Simulation summary

## Zr2Ti2In (space group I4/mmm)
r²SCAN results
elastic stiffness constant C11: 177 GPa
elastic stiffness constant C12: 61.4 GPa
elastic stiffness constant C13: 67.3 GPa
elastic stiffness constant C33: 167 GPa
elastic stiffness constant C44: 56.0 GPa
elastic stiffness constant C66: 19.7 GPa

## YNiGeSi (space group Cmcm)
r²SCAN results
elastic stiffness constant C11: 185 GPa
elastic stiffness constant C12: 80.4 GPa
elastic stiffness constant C13: 61.9 GPa
elastic stiffness constant C22: 196 GPa
elastic stiffness constant C23: 106 GPa
elastic stiffness constant C33: 208 GPa

## Y5Mg4Ga (space group P4/mmm)
r²SCAN results
elastic stiffness constant C11: 68.0 GPa
elastic stiffness constant C12: 36.3 GPa
elastic stiffness constant C13: 40.2 GPa
elastic stiffness constant C33: 63.3 GPa
elastic stiffness constant C44: 51.4 GPa
elastic stiffness constant C66: 43.2 GPa

## BAsO3 (space group P-1)
r2SCAN+rVV10 results
elastic stiffness constant C11: 150 GPa
elastic stiffness constant C12: 13.6 GPa
elastic stiffness constant C13: -2.3 GPa
elastic stiffness constant C22: 43.6 GPa
elastic stiffness constant C23: 7.6 GPa
elastic stiffness constant C33: 43.8 GPa

## C16H10 (space group P21/c)
r2SCAN+rVV10 results
elastic stiffness constant C11: 15.7 GPa
elastic stiffness constant C12: 8.0 GPa
elastic stiffness constant C13: 5.7 GPa
elastic stiffness constant C22: 18.4 GPa
elastic stiffness constant C23: 9.3 GPa
elastic stiffness constant C33: 14.3 GPa

## Mo4GaAlC2 (space group P-6m2)
r²SCAN results
elastic stiffness constant C11: 326 GPa
elastic stiffness constant C12: 96.5 GPa
elastic stiffness constant C13: 164 GPa
elastic stiffness constant C33: 341 GPa
elastic stiffness constant C44: 143 GPa

## BiMnNbO5 (space group P-1)
r2SCAN+U results
elastic stiffness constant C44: 28.1 GPa
elastic stiffness constant C55: 41.4 GPa
elastic stiffness constant C66: 23.5 GPa
elastic stiffness constant C14: -0.9 GPa
elastic stiffness constant C15: -3.3 GPa
elastic stiffness constant C16: 5.4 GPa

## CaTi(PO4)2 (space group C2/m)
r²SCAN results
elastic stiffness constant C11: 131 GPa
elastic stiffness constant C12: 63.3 GPa
elastic stiffness constant C13: 32.3 GPa
elastic stiffness constant C22: 258 GPa
elastic stiffness constant C23: 60.1 GPa
elastic stiffness constant C33: 121 GPa

## DyRu2Si2 (space group I4/mmm)
r²SCAN results
elastic stiffness constant C11: 289 GPa
elastic stiffness constant C12: 128 GPa
elastic stiffness constant C13: 101 GPa
elastic stiffness constant C33: 241 GPa
elastic stiffness constant C44: 77.4 GPa
elastic stiffness constant C66: 127 GPa

## Cs2Li2TiTe4 (space group C222)
r2SCAN+rVV10 results
elastic stiffness constant C44: 11.3 GPa
elastic stiffness constant C55: 8.1 GPa
elastic stiffness constant C66: 11.3 GPa

## BaSiF6 (barium hexafluorosilicate) (space group Fm-3m)
r²SCAN results
elastic stiffness constant C11: 122 GPa
elastic stiffness constant C12: 11.6 GPa
elastic stiffness constant C44: 5.1 GPa

## Sc3CoSn (space group P63/mmc)
r²SCAN results
elastic stiffness constant C11: 121 GPa
elastic stiffness constant C12: 36.3 GPa
elastic stiffness constant C13: 44.6 GPa
elastic stiffness constant C33: 149 GPa
elastic stiffness constant C44: 49.9 GPa

## Ba2Pt6AlSi (space group R-3m)
r²SCAN results
elastic stiffness constant C11: 181 GPa
elastic stiffness constant C12: 96.5 GPa
elastic stiffness constant C13: 85.3 GPa
elastic stiffness constant C33: 157 GPa
elastic stiffness constant C44: 18.6 GPa
elastic stiffness constant C14: -9.5 GPa

## GaTiF6 (space group P-1)
r2SCAN+U results
elastic stiffness constant C24: 26.3 GPa
elastic stiffness constant C25: -6.4 GPa
elastic stiffness constant C26: -6.3 GPa
elastic stiffness constant C34: -0.4 GPa
elastic stiffness constant C35: 1.7 GPa
elastic stiffness constant C36: 0.1 GPa

## ScMgPd4Ga2 (space group R-3m)
r²SCAN results
elastic stiffness constant C11: 203 GPa
elastic stiffness constant C12: 108 GPa
elastic stiffness constant C13: 97.1 GPa
elastic stiffness constant C33: 222 GPa
elastic stiffness constant C44: 31.9 GPa
elastic stiffness constant C14: -20.4 GPa

## Sr4Sn5Si2 (space group P2/m)
r²SCAN results
elastic stiffness constant C44: 30.4 GPa
elastic stiffness constant C55: 23.5 GPa
elastic stiffness constant C66: 28.0 GPa
elastic stiffness constant C15: -2.7 GPa
elastic stiffness constant C25: 0.6 GPa
elastic stiffness constant C35: 0.1 GPa